DFT results

AgCuGa2O4 (#187) / MACE-MPA-0 (machine-learned potential) / cell volume 96.09 Å³ / number of atoms in the cell 8 / volume per atom 12.01 Å³
ScAs3S6 (#2) / r2SCAN+rVV10 / cell volume (Z = 8) 2058 Å³ / volume per atom 25.72 Å³
In6LuScO2 (#225) / MACE-MPA-0 (machine-learned potential) / cell volume 548.7 Å³ / number of formula units Z 4
HoBiTe3 (#160) / r2SCAN+rVV10 / cell volume (hexagonal axes, Z = 3) 512.8 Å³ / volume per atom 34.19 Å³
BaPdGeSi2 (#107) / SevenNet-l3i5 (machine-learned potential) / cell volume 211.6 Å³ / number of atoms in the cell 10
gamma-SeO2 / HSE06+D3(BJ) / cell volume 335.9 Å³ / number of formula units Z 8
Cu2InAlSe2S2 (P1) / r2SCANh / cell volume 170.5 Å³ / number of atoms in the cell 8
HfMoSi (#156) / PBEsol / cell volume (3 atoms) 51.93 Å³
Ga4Al2Sb3P3 (#156) / PET-OMAD-S (machine-learned potential) / cell volume (Z = 1) 291.5 Å³
PbSrNb2O6 (#123) / MACE-MPA-0 (machine-learned potential) / cell volume (10 atoms) 137.4 Å³ / volume per atom 13.74 Å³
Cs3RbSn4Bi4 (#8) / PBEsol / cell volume 999.8 Å³ / number of formula units Z 2 / volume per atom 41.66 Å³
RbLi2H3 (Immm) / r2SCAN+D4 / cell volume 157.0 Å³ / number of atoms in the cell 12